Computed values

1. ScMgAgAu (F-43m): DFT (r2SCAN) hull distance 0.0 meV per atom, cohesive energy 3.55 eV per atom, density of states at the Fermi level 0.53 per eV per atom, bare Sommerfeld coefficient 4.96 mJ/(mol K²), mass density 8.38 g cm⁻³, E_form (SOC) -0.558 eV per atom
2. Ca2FeIr3Ga4 (P-4m2): DFT (r2SCAN) hull distance 76 meV per atom, cohesive energy 4.69 eV per atom, density of states at the Fermi level 0.40 per eV per atom, bare Sommerfeld coefficient 9.4 mJ/(mol K²), mass density 9.22 g cm⁻³, E_form (SOC) -0.521 eV per atom
3. Fe6AlGa2B6 (C2/m): PBEsol+DMFT coefficient of the T-linear term in the electronic heat capacity 82.17 mJ/(mol K²)
4. Sr6In5 (Immm): DFT (r2SCAN) hull distance 39 meV per atom, cohesive energy 2.56 eV per atom, density of states at the Fermi level 0.47 per eV per atom, bare Sommerfeld coefficient 12.1 mJ/(mol K²), mass density 4.57 g cm⁻³
5. non-crystalline In2O3-ZnO-WO3 (33.8 mol% ZnO and 19.1 mol% WO3, balance In2O3): r²SCAN+rVV10 (remark: a learned potential made the glass) vibrational contribution to the entropy at room temperature 2.72 k_B per atom, energy of zero-point motion 62.1 meV per atom
6. CaIrGe2 (Cmcm): DFT (r2SCAN) hull distance 53 meV per atom, cohesive energy 4.86 eV per atom, density of states at the Fermi level 0.40 per eV per atom, bare Sommerfeld coefficient 3.80 mJ/(mol K²), mass density 8.24 g cm⁻³, E_form (SOC) -0.610 eV per atom
7. Sc4GaN2S (P-6m2): DFT (r2SCAN) hull distance 79 meV per atom, cohesive energy 5.66 eV per atom, density of states at the Fermi level 0.40 per eV per atom, bare Sommerfeld coefficient 7.44 mJ/(mol K²), mass density 4.26 g cm⁻³
8. VFeCoGa (F-43m): PBEsol+DMFT coefficient of the T-linear term in the electronic heat capacity 26.804 mJ/(mol K²)
9. InGa3N4 (Cm): DFT (r2SCAN) CV,m at 50 K 20.0 J/(mol K), CV,m at 100 K 58.4 J/(mol K), CV,m at 200 K 111.2 J/(mol K), CV,m at 298 K 144.8 J/(mol K), CV,m at 600 K 182.4 J/(mol K), CV,m at 1000 K 192.8 J/(mol K)
10. TlPO4 (Cmcm): DFT (r2SCAN) softest optical mode frequency at q = 0 (negative if unstable) 41.75 cm-1, directionally averaged linear coefficient of thermal expansion (CTE) at room temperature 5.327 10⁻⁶/K, thermodynamic Grüneisen parameter γth at room temperature 0.517, constant-pressure heat capacity (Cp) at room temperature 103.08 J/(mol K), absolute entropy at 298.15 K 119.94 J/(mol K)
11. Pd3Cu2Au6 (P-1): DFT (r2SCAN) hull distance 30 meV per atom, cohesive energy 3.78 eV per atom, density of states at the Fermi level 0.29 per eV per atom, bare Sommerfeld coefficient 7.5 mJ/(mol K²), mass density 15.58 g cm⁻³, E_form (SOC) -0.095 eV per atom
12. Rb3TlMn2Br9 (P-3m1): r²SCAN+U+rVV10 hull distance 52 meV per atom, density of states at the Fermi level 0.15 per eV per atom, bare Sommerfeld coefficient 5.2 mJ/(mol K²), mass density 4.39 g cm⁻³, E_form (SOC) -1.415 eV per atom
13. FeInF6 (P-31c): r²SCAN+U phonon contribution to the entropy (T = 50 K) 15.2 J/(mol K), phonon contribution to the entropy (T = 100 K) 53.6 J/(mol K), phonon contribution to the entropy (T = 200 K) 131.2 J/(mol K), phonon contribution to the entropy (T = 298 K) 192.8 J/(mol K), phonon contribution to the entropy (T = 600 K) 319.2 J/(mol K), phonon contribution to the entropy (T = 1000 K) 418.4 J/(mol K)
14. VFe4Au (F-43m): DFT (r2SCAN) hull distance 79 meV per atom, cohesive energy 4.48 eV per atom, density of states at the Fermi level 0.68 per eV per atom, bare Sommerfeld coefficient 9.54 mJ/(mol K²), mass density 9.88 g cm⁻³, E_form (SOC) -0.029 eV per atom
15. YZr2Co2 (I4/mmm): PBEsol+DMFT coefficient of the T-linear term in the electronic heat capacity 9.155 mJ/(mol K²)
16. Pt6AuB3 (P1): DFT (r2SCAN) hull distance 94 meV per atom, cohesive energy 5.77 eV per atom, density of states at the Fermi level 0.35 per eV per atom, bare Sommerfeld coefficient 8.1 mJ/(mol K²), mass density 16.91 g cm⁻³, E_form (SOC) -0.131 eV per atom
17. non-crystalline HfO1.19N0.54: r²SCAN+rVV10 (remark: a learned potential made the glass) vibrational contribution to the entropy at room temperature 2.50 k_B per atom, energy of zero-point motion 67.4 meV per atom
18. V3Fe (Pm-3n): PBEsol+DMFT coefficient of the T-linear term in the electronic heat capacity 11.232 mJ/(mol K²)
19. Mg6RhAg2 (P-3m1): DFT (r2SCAN) hull distance 65 meV per atom, cohesive energy 2.57 eV per atom, density of states at the Fermi level 0.36 per eV per atom, bare Sommerfeld coefficient 7.74 mJ/(mol K²), mass density 4.68 g cm⁻³
20. Y5Rh2Te (I4/mcm): DFT (r2SCAN) hull distance 36 meV per atom, cohesive energy 5.08 eV per atom, density of states at the Fermi level 0.90 per eV per atom, bare Sommerfeld coefficient 16.96 mJ/(mol K²), mass density 6.36 g cm⁻³, E_form (SOC) -0.862 eV per atom
21. AgZn3 (Cmcm): DFT (r2SCAN) hull distance 10 meV per atom, cohesive energy 1.85 eV per atom, density of states at the Fermi level 0.21 per eV per atom, bare Sommerfeld coefficient 1.96 mJ/(mol K²), mass density 8.49 g cm⁻³
22. Ca2RhIrSb2 (Ibam): DFT (r2SCAN) hull distance 88 meV per atom, cohesive energy 4.40 eV per atom, density of states at the Fermi level 0.48 per eV per atom, bare Sommerfeld coefficient 6.84 mJ/(mol K²), mass density 7.55 g cm⁻³, E_form (SOC) -0.759 eV per atom
23. Mg2AgZnGa (P21/m): DFT (r2SCAN) hull distance 59 meV per atom, cohesive energy 2.24 eV per atom, density of states at the Fermi level 0.26 per eV per atom, bare Sommerfeld coefficient 3.05 mJ/(mol K²), mass density 5.36 g cm⁻³
24. SrPd2Au (R-3m): DFT (r2SCAN) hull distance 0.0 meV per atom, cohesive energy 4.00 eV per atom, density of states at the Fermi level 0.29 per eV per atom, bare Sommerfeld coefficient 2.68 mJ/(mol K²), mass density 10.24 g cm⁻³, E_form (SOC) -0.641 eV per atom
25. AuAl2 with Pd on 1 of 7 Au sites and Bi on 7 of 14 Al sites: DFT (r2SCAN) (remark: it fails the test of stability) relative volume change upon formation from the pure elements 2.18 %, formation energy relative to the pure elements -0.1989 eV/atom, formation energy relative to competing phases 0.1213 eV/atom
26. Ba2Au6GeSi (C2/m): DFT (r2SCAN) hull distance 64 meV per atom, cohesive energy 3.85 eV per atom, density of states at the Fermi level 0.35 per eV per atom, bare Sommerfeld coefficient 8.2 mJ/(mol K²), mass density 10.79 g cm⁻³, E_form (SOC) -0.531 eV per atom
27. Y2AgIn (P4/mmm): DFT (r2SCAN) hull distance 25 meV per atom, cohesive energy 3.85 eV per atom, density of states at the Fermi level 0.74 per eV per atom, bare Sommerfeld coefficient 7.00 mJ/(mol K²), mass density 6.54 g cm⁻³
28. Ge3Sb2O9 (P63/m): r²SCAN+rVV10, harmonic band-edge frequency ratio f_upper/f_lower of the first phononic bandgap calculated with r2SCAN (1 if no gap exists) 1.12, zero-point energy (ZPE) calculated with r2SCAN 70.4 meV per atom, DFT (r2SCAN) vibrational entropy at T = 298 K 312 J/(mol K)
29. YbNiGa2 (Cmcm): DFT (r2SCAN) cohesive energy 3.69 eV per atom, density of states at the Fermi level 0.90 per eV per atom, bare Sommerfeld coefficient 8.52 mJ/(mol K²), mass density 8.99 g cm⁻³, E_form (SOC) -0.617 eV per atom
30. Nb3Se3S (P63/m): DFT (r2SCAN) hull distance 0.0 meV per atom, cohesive energy 5.37 eV per atom, density of states at the Fermi level 0.45 per eV per atom, bare Sommerfeld coefficient 7.35 mJ/(mol K²), mass density 6.21 g cm⁻³
31. Nb4AgAlC2 (P-6m2): PBEsol+DMFT coefficient of the T-linear term in the electronic heat capacity 10.512 mJ/(mol K²)
32. Hf4ZrCo5 (P4/mmm): PBEsol+DMFT coefficient of the T-linear term in the electronic heat capacity 48.34 mJ/(mol K²)